Calculations on GaGeSr in P-6m2, hexagonal with r2SCAN yield a density ρ of 5.10 g/cm^3, a cohesive energy of 3.47 eV/atom and a total density of states (TDOS) at E_F of 0.291 per eV per atom.
With r2SCAN, we obtain for Li2Mn3NiO8 in R-3m, rhombohedral an E_form of -2.04 eV/atom.